Calculated properties

compound  symmetry  functional  pressure coefficient of the band gap dE_g/dP [meV/GPa]  calculated ∂E_g/∂(ln V) [eV]  calculated logarithmic volume derivative of the minimum direct bandgap [eV]  modulus of hydrostatic compression [GPa]
In₂Ag₂SeS₃  C2  r2SCAN+rVV10  23.9  -1.39  -1.39  58.2